At the r²SCAN+rVV10 level, rocksalt barium monotelluride in Fm3̄m, No. 225 shows a band gap pressure coefficient of -60.0 meV/GPa, a theoretical change in band gap per unit volumetric strain of 1.94 eV, a theoretical V(∂E_g^dir/∂V) of 2.03 eV and a B of 32.4 GPa. Experiment gives it a bulk modulus of 30.5 GPa (NaCl type, mean cation polyhedral modulus, equals crystal's by symmetry).
At the CHGNet 0.3.0 (machine-learned potential) level, Rb2VCl3F in Immm (remark: not the ground state) shows a K_0 of 21 GPa.
According to LDA, NiLi₇ in Fm3̄m, No. 225 has a ΔH_f of 0.09 eV/atom.
At the G0W0+BSE level, GeTiO₄ in Cc, No. 9 (remark: doubtful: the step to a band edge, which was taken from another method's bands, may not hold here) shows an energy of the first bright exciton of 5.244 eV.
At the AM05 level, the (110) facet of HfV₂O₆ in C2/m, No. 12 (9.7 Å film) shows a surface ionization potential of 4.26 eV.
According to r²SCAN with HSE06 band edges, a chlorine substitutional on oxygen (ClO) in Mg₆TiO₈ in Fm3̄m, No. 225 (site 24e at 0.23 0 0, in the growth that favours it most) has a formation energy (charge +1, Fermi level at VBM) of -2.14 eV and a formation energy (charge 0, Fermi level at VBM) of 2.31 eV.
According to r2SCAN, Cs2HgBr in Cmcm has a lowest optical-branch frequency at the BZ center (negative for an imaginary mode) of 13.23 1/cm.
According to r2SCAN, Sc₃RuSi₃ in Pnma, No. 62 has a cell volume per atom of 17.1 Å3/atom.
According to r2SCAN, Ba₂Rh₃Sn₅ in Ibam, No. 72 has a cell volume per atom of 24.4 Å3/atom.
According to r²SCAN with spin–orbit coupling, electrons in Ba(IO3)2 in C2/c has a largest ratio of power factor to scattering time at 300 K of 14 ×10¹⁰ W/(m K² s), a largest ratio of power factor to scattering time at 600 K of 27 ×10¹⁰ W/(m K² s) and a largest ratio of power factor to scattering time at 900 K of 35 ×10¹⁰ W/(m K² s).
At the r2SCAN level, MgScAlHfO₆ in R3, No. 146 shows a cell volume per atom of 10.7 Å3/atom.
At the r2SCAN level, Zr₅MoZn₄ in P4/mmm, No. 123 shows a K_0 of 118 GPa.
At the r2SCAN level, Ba₃ZnON₂ in P4/mmm, No. 123 shows an elastic tensor component C11 of 98.6 GPa, an elastic tensor component C12 of 35.5 GPa, an elastic tensor component C13 of 41.7 GPa, an elastic tensor component C33 of 155 GPa, an elastic tensor component C44 of 20.5 GPa and an elastic tensor component C66 of 37.7 GPa.
According to r2SCAN, the (102) facet of BaNd₂CoS₅ in I4/mcm, No. 140 (terminated by Nd over S) (remark: 4f levels left out) has a theoretical E_gap at the surface of 1.08 eV.
At the r²SCAN+rVV10 level, amorphous indium zinc oxide (In₀.₆₅Zn₀.₃₅O₁.₃₂₅) (remark: a learned potential made the glass) shows a dielectric constant (electronic part) of 4.54 and a static dielectric constant ε_0 of 16.0.
According to r²SCAN+U, BaYMnO₄ in Pnma, No. 62 has a formation energy relative to the convex hull of 0.0 meV/atom and a calculated density of 5.97 g/cm³.